Calculated properties

| formula | symmetry | case | method | calculated smallest direct gap [eV] |
|---|---|---|---|---|
| Ba3Sr3As2PBr3 | Cm | +3.6% biaxial strain parallel to (010) | N12-SX | 2.052 |